β-Ga2O3 (space group C2/m), Cr on Ga's site, site 4i at 0.34 0 0.19 | HSE06 | zero-phonon line energy E$_{ZPL}$ for capture of an electron by the defect with charge +1: 2.99 eV | reorganisation energy λ for electron capture by a centre of charge +1: 0.99 eV | average phonon energy for electron capture in charge state +1: 85 meV | lower limit on the Huang–Rhys factor for electron capture by a center of charge +1: 11.6 | classical electron capture barrier ΔE$_b$ (initial charge +1): 1.01 eV | vertical emission energy for radiative electron capture by the +1 state: 2.00 eV
Cs2CdSnTe4 (space group I-42m) | r²SCAN+rVV10 | energy above hull (E$_{hull}$): 0.0 meV per atom | E$_{coh}$: 2.87 eV atom⁻¹ | mass per unit volume: 5.39 g/cm^3 | DFT+SOC formation energy: -0.821 eV atom⁻¹
La4Ag3In (space group R-3m) | r2SCAN | formation energy from the elements: -0.4 eV atom⁻¹
orthorhombic Sr$_2$SiO$_4$ | r²SCAN + SOC | spin-orbit-induced spin splitting in the valence band: 0.00 meV | spin-splitting coefficient α$_{VB}$: 0.00 eV Å | SOC-induced conduction-band spin splitting: 0.00 meV | conduction band spin splitting parameter α$_c$: 0.00 eV Å
VRh$_3$Pt$_2$ (space group Cmmm) | r2SCAN | shortest V–Rh bond length: 2.59 Å | shortest Rh–Pt bond length: 2.64 Å | nearest-neighbour Pt–Pt distance: 2.69 Å
NaCa3MgFeSi4O14 (space group P1) | r²SCAN+U | formation energy from the elements: -3.1 eV atom⁻¹
MgCo$_2$Mn$_4$O$_{12}$ (space group C2) | r²SCAN+U+rVV10 | magnetic ordering (Curie) temperature: 14 K | magnetic transition temperature (MFA): 41 K | Weiss constant θ: 40 K | energy width of the spin-wave spectrum: 13 meV
ferberite (FeWO$_4$) | r²SCAN+U | mass per unit volume: 7.46 g/cm^3 | formation energy with respect to competing phases: -78 meV per atom; vs measured: density 7.51 g/cm³ (ferberite, natural mineral)
La2WO6 (space group P212121) | r2SCAN | u$_{rms}$(O) along a at 298 K: 0.097 Å | √⟨u_b²⟩ of O at 298 K: 0.098 Å | root mean square atomic displacement (O, ∥ c, 298 K): 0.093 Å
double perovskite Ba2YSbO6 (space group Fm-3m) | r2SCAN | energy above hull (E$_{hull}$): 0.0 meV per atom | E$_{coh}$: 5.73 eV atom⁻¹ | mass per unit volume: 6.44 g/cm^3 | DFT+SOC formation energy: -2.949 eV atom⁻¹
Cs$_2$In$_2$TeS$_3$ (space group Cm) | r²SCAN+rVV10 | bulk elastic modulus: 16 GPa
Er$_3$Al$_5$O$_{12}$ garnet | PBE0 (remark: 4f levels left out) | calculated bandgap: 7.2 eV
Ba$_3$Ga$_3$N$_5$ (space group C2/c) | r²SCAN+rVV10 | bulk elastic modulus: 89 GPa
Mo0.75W0.25S2 on WTe2 | r²SCAN+rVV10 | areal binding energy: 17.75 meV Å⁻² | d$_{interlayer}$: 3.641 Å | interface dipole: 0.117 eV
Mg$_2$HgZnS$_4$ (space group I$\bar{4}$2m), small electron polaron | r2SCAN (remark: no self-trapped carrier was found) | trapping energy: 0.00 eV
HfZr$_2$Ni$_4$Ge$_4$ (space group Immm) | r2SCAN | g(E$_F$): 0.32 per eV per atom